Computed values

Formula & Space group & Case & Theory & Remark & Result \\
\hline
MoCu₃ & #225 & - & PET-OMAD-S (machine-learned potential) & - & E_f 0.33 eV atom⁻¹ \\
CrMn₂Pd₉ & #123 & - & r2SCAN & - & cell volume per atom 14.8 Å³/atom \\
scheelite-type SmAsO₄ & - & - & r2SCAN & - & cell volume per atom 12.3 Å³/atom \\
LaCmZr₂O₇ & #74 & - & r2SCAN & - & cell volume per atom 14.1 Å³/atom \\
BaNiPtGe₂ & #119 & - & r2SCAN & - & interband imaginary permittivity ε″ at 3 eV 8.0; interband imaginary permittivity ε″ at 5 eV 5.7 \\
ZnBeS₂ & #33 & - & r2SCAN & - & energy spacing of the two uppermost valence bands 0.00 eV \\
InBN₂ & #122 & - & evGW0@r2SCAN & - & theoretical band gap E_g 3.04 eV \\
MgMnCo₃Ge & #186 & - & r2SCAN+rVV10 & - & cell volume per atom 13.1 Å³/atom \\
RuCuAl₄ & #123 & under biaxial strain of +0.75% in the (001) plane & MS2 & - & D(E) averaged from about 0.2 eV below to about 0.2 eV above E_F 0.446 states/eV per atom \\
SrAgAlF₆ & #163 & hole carriers & r2SCAN + SOC & The holes are so heavy that they may hop rather than move in bands, which the calculation assumes & 300 K Seebeck coefficient when doped to 1e+18 carriers per cubic centimeter 838 uV/K; 300 K Seebeck coefficient when doped to 1e+19 carriers per cubic centimeter 640 uV/K; 300 K Seebeck coefficient when doped to 1e+20 carriers per cubic centimeter 442 uV/K; 300 K Seebeck coefficient when doped to 1e+21 carriers per cubic centimeter 242 uV/K \\
Sr2Cu2ZnO2Se2 & I4/mmm & - & r2SCAN + SOC & The undoped crystal's own electrons and holes change the coefficient by 10 μV/K or more up to 10¹⁸ per cm³ at 900 K, and the second set's often at heavier doping and lower temperature too. Those values hang on the gap, and on giving electrons and holes the same relaxation time. r2SCAN usually makes a gap too narrow. HSE06 gives these bands a gap of 1.86 eV & intrinsic electron or hole concentration at 600 K 8.6e+14 cm^-3; intrinsic electron or hole concentration at 900 K 6e+16 cm^-3 \\
Zn(OH)₂·H₂O & #1 & - & r2SCAN & - & bulk elastic modulus 29 GPa \\
FeCo₄Ni₈ & #12 & - & r2SCAN & - & Bader partial charge averaged over Fe sites 0.43 e; Bader partial charge averaged over Co sites 0.14 e; Bader partial charge averaged over Ni sites -0.12 e \\
HfFe₂P₂ & #139 & - & r2SCAN & - & phosphorus electric field gradient (V_zz) 3.95 ×10²¹ V/m²; quadrupole asymmetry parameter for phosphorus 0.00 \\
CaTaIr & #129 & same cell size and shape as CaHfIr & rSCAN & - & D(E) averaged from about 0.2 eV below to about 0.2 eV above E_F 0.617 states/eV per atom \\
La4AlSi3 & Pmm2 & (010) surface, ending in La2Si2 over La2AlSi & r2SCAN & - & work function Φ 3.08 eV \\
CuZnW2O8 & P1 & - & r2SCAN & - & mean vibrational wavenumber of the Cu sublattice 193 1/cm; mean vibrational wavenumber of the Zn sublattice 168 1/cm; mean vibrational wavenumber of the W sublattice 194 1/cm; mean vibrational wavenumber of the O sublattice 476 1/cm \\
Na₂CuAs & #63 & hole carriers & r2SCAN + SOC & The undoped crystal's own electrons and holes change the coefficient by 10 μV/K or more up to 10¹⁹ per cm³ at 900 K, and the second set's often at heavier doping and lower temperature too. Those values hang on the gap, and on giving electrons and holes the same relaxation time. r2SCAN usually makes a gap too narrow. HSE06 gives these bands a gap of 1.27 eV & maximum PF/τ at 300 K 19 ×10¹⁰ W/(m K² s); maximum PF/τ at 600 K 37 ×10¹⁰ W/(m K² s); maximum PF/τ at 900 K 51 ×10¹⁰ W/(m K² s) \\
Ag₁₆Mg₇SnGe₈O₃₂ & #82 & - & r2SCAN & - & cell volume per atom 14.0 Å³/atom \\
Sc₂Rh₄Pt₂B & #139 & aluminum substituting for boron, 1 of 4 replaced & PBEsol & - & substitution energy 2.52 eV \\
Pd8In2Se & P4/mmm & - & r2SCAN & - & ε′(633 nm) -11; imaginary permittivity ε″ at 633 nm 23 \\
P42/nmc ZrO2(100) on P-4m2 InGaSb2(100) [zincblende (110)] & - & - & r2SCAN+rVV10 & - & separation work 0.886 J m-2; shortest interfacial contact distance 1.83 Å; interface dipole -1.43 eV \\
Sc₅Rh₂In₄ & #55 & neutral vacant rhodium site, Rh-rich growth conditions & r2SCAN & - & unrelaxed formation energy E_f 2.16 eV; net moment change 0.0 μB \\
CaAg₄Zn₂Al & #166 & - & r2SCAN & - & Bader partial charge averaged over Ca sites 1.41 e; Bader partial charge averaged over Ag sites -0.72 e; Bader partial charge averaged over Zn sites 0.09 e; Bader partial charge averaged over Al sites 1.28 e \\
Hg₂Cd₂Se₃Te & #115 & - & B1WC & - & theoretical band gap E_g 0.38 eV \\
Ho2MgGeO6 & Pmc21 & (110) surface & HSE06, as a correction to r2SCAN & 4f levels left out & E_vac − E_C (HSE06) 2.67 eV; surface HSE06 ionization potential 7.02 eV \\
V₄AuC₃ & #194 & - & r2SCAN & - & cell volume per atom 10.6 Å³/atom \\
Ag₂ZnSnTeS₃ & #8 & hole carriers & HSE06 + SOC & - & 300 K Seebeck coefficient when doped to 1e+18 carriers per cubic centimeter 606 uV/K; 300 K Seebeck coefficient when doped to 1e+19 carriers per cubic centimeter 408 uV/K; 300 K Seebeck coefficient when doped to 1e+20 carriers per cubic centimeter 220 uV/K; 300 K Seebeck coefficient when doped to 1e+21 carriers per cubic centimeter 70 uV/K \\
amorphous Hf₁₇.₆La₇.₆Zr₆.₁Al₄.₇O₆₀.₁N₃.₈ & - & - & r2SCAN+rVV10 & a learned potential made the glass; this method failed its lab check; its conductivities tend to be low & 600 K thermal conductivity by the Allen-Feldman (AF) method 0.904 W/mK \\
GdAgSi & P-62m & - & r2SCAN & - & occupation n_5d per Gd atom 2.2; occupied Gd 5d band centre relative to E_F -2.51 eV; occupation n_4f per Gd atom 7.0; occupied Gd 4f band centre relative to E_F -5.27 eV; occupation n_4d per Ag atom 9.7; occupied Ag 4d band centre relative to E_F -5.18 eV \\
La₂Zn₃Sn₃ & #47 & - & r2SCAN & - & ρ × λ (worst axis) 18.6 ×10⁻¹⁶ Ω m² \\
Ta6W2Mo & C2/m & - & r2SCAN & - & Ta–W nearest-neighbor distance 2.76 Å; Ta–Mo nearest-neighbor distance 2.78 Å \\